First-principles data

KTiF5 (Immm)
functional: r2SCAN+D3(BJ)-ATM
cell volume (Z = 2): 249.5 Å³

cadmium(II) sulfide (R3m)
functional: LDA
conventional cell volume (hexagonal axes): 710.2 Å³
number of formula units Z: 15
volume per atom: 23.67 Å³

ilmenite-type cadmium metastannate
functional: r2SCAN+rVV10
conventional cell volume (hexagonal axes): 386.1 Å³
number of atoms in the cell: 30

Li3Ag2AuAt6 (P31m)
functional: PET-MAD-S 1.6 (machine-learned potential)
cell volume (Z = 1): 450.3 Å³
volume per atom: 37.53 Å³

Mg3Te2Se (Cmc21)
functional: r2SCAN+rVV10
cell volume V (24 atoms): 737.8 Å³

SrLaAgSe3 (Cmcm)
functional: r2SCAN+D3(BJ)
cell volume: 651.5 Å³
number of atoms in the cell: 24

NbIrAgAl (P42/mmc)
functional: PBEsol
volume of the unit cell (8 atoms): 125.3 Å³

ordered Mg0.5Cd0.5S0.75Se0.25 (R-3m)
functional: SevenNet-0 (machine-learned potential)
cell volume V (hexagonal axes, 24 atoms): 479.3 Å³

dimolybdenum nitride (R-3m)
functional: LDA
conventional cell volume (hexagonal axes, 9 atoms): 103.9 Å³

TaIrCo2 (P4/mmm)
functional: PBEsol
unit cell volume: 50.75 Å³
number of formula units Z: 1

MnSn2O6 (P42/mnm)
functional: r2SCAN
cell volume (18 atoms): 200.0 Å³

ordered Ag2Sn0.125Si0.875S3 (P1)
functional: r2SCANh
unit cell volume: 1050 Å³
number of atoms in the cell: 48

SrCuO2 (Cmcm)
functional: HSE06
unit cell volume (Z = 4): 229.2 Å³

CaZrPt2Sn (I-4m2)
functional: r2SCAN
cell volume: 221.0 Å³
number of atoms in the cell: 10

BaFe3NiP12 (R-3)
functional: r2SCAN
cell volume (hexagonal axes): 730.8 Å³
number of atoms in the cell: 51

ordered In0.5Ga1.5Ge2O7 (R-3m)
functional: r2SCAN+D3(BJ)
cell volume (hexagonal axes, 66 atoms): 641.3 Å³

ordered KFeSn0.5Si2.5O8 (P1)
functional: r2SCAN+U
unit-cell volume: 395.2 Å³
number of atoms in the cell: 26

Ca3N2 (P-3m1)
functional: PET-MAD-S 1.6 (machine-learned potential)
volume of the conventional unit cell: 86.37 Å³
number of atoms in the cell: 5

CoPt2Al4 (C2/m)
functional: PBEsol
cell volume (Z = 2): 204.4 Å³

Sc2AlN3 (Pmn21)
functional: r2SCAN
cell volume (Z = 8): 530.9 Å³

Ba3Tm4O9 (R3)
functional: r2SCAN
conventional cell volume (hexagonal axes, Z = 3): 780.5 Å³

ZnInCrS4 (Imma)
functional: r2SCAN
volume of the unit cell: 551.6 Å³
number of atoms in the cell: 28

double perovskite Cs2AgAuCl6 (I4/mmm)
functional: r2SCAN
unit cell volume: 594.6 Å³
number of formula units Z: 2
volume per atom: 29.73 Å³

germanium oxide (Ima2)
functional: r2SCAN
unit cell volume (24 atoms): 461.2 Å³

Co2Pt2GeSi3 (Pm)
functional: PBEsol
unit-cell volume (8 atoms): 107.2 Å³

Zn2AuAlS4 (C2)
functional: r2SCAN
conventional cell volume: 324.0 Å³
number of atoms in the cell: 16
volume per atom: 20.25 Å³

BaLu2Se4 (Pnma)
functional: r2SCAN
unit cell volume (28 atoms): 780.4 Å³

Na2TiMoO6 (P4/mmm)
functional: WC
unit-cell volume (Z = 1): 114.8 Å³

Pb3MoO6 (R-3)
functional: PBEsol
unit cell volume (hexagonal axes, Z = 6): 967.5 Å³

Cs3CoFe3O8 (P3m1)
functional: HSE06
unit cell volume (15 atoms): 303.4 Å³

Tl3ScPu3S8 (R-3m)
functional: r2SCAN+rVV10
unit-cell volume (hexagonal axes, 45 atoms): 1225 Å³

SrZnBiSb (I4/mmm)
functional: r2SCAN
conventional cell volume: 465.0 Å³
number of formula units Z: 4